First-principles data

Crystal & Space group & Functional & Interband ε$_{2}$ at 0.5 eV & Interband ε$_{2}$ at 0.75 eV & Interband ε$_{2}$ at 1 eV & Interband ε$_{2}$ at 1.25 eV & Interband ε$_{2}$ at 1.5 eV & Interband ε$_{2}$ at 2 eV \\
\hline
SrGa$_{2}$Sn$_{2}$ & I4/mmm, no. 139 & r²SCAN & 30 & 13 & 8.7 & 7.1 & 8.3 & 30 \\